{"compound": "P63mc AlN(10-10) on Fm-3m TiN(100)", "method": "r2SCAN+rVV10", "remark": "this method missed its lab check", "static permittivity of the film along the normal": 7.89}